{"formula": "ScCo₆AsP₃", "sg": "P6̄m2", "xc": "MACE-MPA-0 (machine-learned potential)", "unit-cell volume (Z = 1) [Å³]": 130.4, "volume per atom [Å³]": 11.86}
{"formula": "aluminum arsenide", "xc": "GFN1-xTB (tight binding)", "unit-cell volume [Å³]": 173.4, "number of formula units Z": 4}
{"formula": "V₂CSn MAX phase", "sg": "P6₃/mmc", "xc": "DFT (PBEsol)", "unit-cell volume (8 atoms) [Å³]": 105.0, "volume per atom [Å³]": 13.12}
{"formula": "CuAu3Al", "sg": "C2/m", "xc": "r2SCAN meta-GGA", "unit-cell volume [Å³]": 321.4, "number of atoms in the cell": 20}
{"formula": "silicon carbide", "sg": "P6̄m2", "xc": "rev-vdW-DF2", "unit-cell volume (Z = 2) [Å³]": 55.20}
{"formula": "HfSiGe₂", "sg": "R3m", "xc": "DFT (PBE)", "unit-cell volume (hexagonal axes) [Å³]": 303.1, "number of atoms in the cell": 12}
{"formula": "Heusler Fe₂TiGe", "xc": "r2SCAN meta-GGA", "unit-cell volume (Z = 4) [Å³]": 189.0, "volume per atom [Å³]": 11.81}
{"formula": "ScWC₂", "sg": "Fd3̄m", "xc": "r2SCAN meta-GGA", "unit-cell volume [Å³]": 709.8, "number of atoms in the cell": 64}
{"formula": "Fr₂TiAs₂", "sg": "Ibam", "xc": "r2SCAN+rVV10", "unit-cell volume [Å³]": 762.2, "number of formula units Z": 4, "volume per atom [Å³]": 38.11}
{"formula": "Ag₂InAlS₂Se₂", "sg": "P1", "xc": "MACE-MPA-0 (machine-learned potential)", "unit-cell volume [Å³]": 202.7, "number of atoms in the cell": 8}
{"formula": "gallium(III) sulfide", "sg": "P2₁/c", "xc": "r2SCAN+D4", "unit-cell volume [Å³]": 455.6, "number of atoms in the cell": 20}
{"formula": "calcium metavanadate", "sg": "C2/m", "xc": "PET-OMat-S (machine-learned potential)", "unit-cell volume (18 atoms) [Å³]": 285.8}
{"formula": "Ba₂SnGeO₆", "sg": "R3̄m", "xc": "r2SCAN meta-GGA", "unit-cell volume (hexagonal axes) [Å³]": 3223, "number of formula units Z": 24}
{"formula": "WC-type NbN", "sg": "P-6m2", "xc": "DFT (PBEsol)", "unit-cell volume (2 atoms) [Å³]": 21.31}
{"formula": "LaIrPt", "sg": "Imma", "xc": "HSE06 hybrid DFT", "unit-cell volume (Z = 4) [Å³]": 230.4}
{"formula": "SnMo₃SSe₇", "sg": "Pm", "xc": "rev-vdW-DF2", "unit-cell volume (12 atoms) [Å³]": 259.3}
{"formula": "Sn₄SSe₂Te", "sg": "P2/m", "xc": "PET-MAD-S 1.6 (machine-learned potential)", "unit-cell volume (8 atoms) [Å³]": 224.5}
{"formula": "ScTiCu", "sg": "P4/nmm", "xc": "BEEF-vdW", "unit-cell volume [Å³]": 105.6, "number of formula units Z": 2}
{"formula": "Mo12Sn3Pb", "sg": "Fm-3", "xc": "DFT (PBEsol)", "unit-cell volume [Å³]": 1046, "number of formula units Z": 4}
{"formula": "Ba2GaPSe2", "sg": "Pnma", "xc": "r2SCAN meta-GGA", "unit-cell volume (Z = 4) [Å³]": 709.7, "volume per atom [Å³]": 29.57}
{"formula": "Ca₂Au₂Cd₃", "sg": "C2/m", "xc": "BEEF-vdW", "unit-cell volume [Å³]": 351.6, "number of atoms in the cell": 14}
{"formula": "SrIrGe₃", "sg": "I4mm", "xc": "r2SCAN meta-GGA", "unit-cell volume (10 atoms) [Å³]": 202.7}
{"formula": "Cd3GaO4", "sg": "Pmn21", "xc": "HSE06 hybrid DFT", "unit-cell volume [Å³]": 242.9, "number of formula units Z": 2, "volume per atom [Å³]": 15.18}
{"formula": "NaTaB4", "sg": "P6/mmm", "xc": "r2SCAN meta-GGA", "unit-cell volume (Z = 1) [Å³]": 61.38, "volume per atom [Å³]": 10.23}
{"formula": "BeCd₃STe₃", "sg": "P3m1", "xc": "HSE06 hybrid DFT", "unit-cell volume [Å³]": 239.5, "number of formula units Z": 1}
{"formula": "Ti₂MoWGe₄Si₄", "sg": "C222", "xc": "HISS", "unit-cell volume (24 atoms) [Å³]": 342.1}
{"formula": "CdSnS₂", "sg": "R3m", "xc": "PBE+D3(BJ)", "unit-cell volume (hexagonal axes, 12 atoms) [Å³]": 322.4, "volume per atom [Å³]": 26.87}
{"formula": "cubic rubidium hexabromostannate", "xc": "DFT (PBE)", "unit-cell volume [Å³]": 1334, "number of atoms in the cell": 36, "volume per atom [Å³]": 37.05}
{"formula": "CdZnAl4O8", "sg": "F-43m", "xc": "MACE-MPA-0+D3(BJ) (machine-learned potential)", "unit-cell volume (56 atoms) [Å³]": 563.7}
{"formula": "CoAl₂Si", "sg": "P6₃/mmc", "xc": "HSE06 hybrid DFT", "unit-cell volume [Å³]": 103.9, "number of formula units Z": 2, "volume per atom [Å³]": 12.98}
{"formula": "Na₃InS₃", "sg": "C2/c", "xc": "r2SCAN+rVV10", "unit-cell volume (Z = 8) [Å³]": 1376, "volume per atom [Å³]": 24.58}
{"formula": "Mg₂Cd₃O₅", "sg": "Imm2", "xc": "MACE-MPA-0 (machine-learned potential)", "unit-cell volume [Å³]": 297.4, "number of formula units Z": 2, "volume per atom [Å³]": 14.87}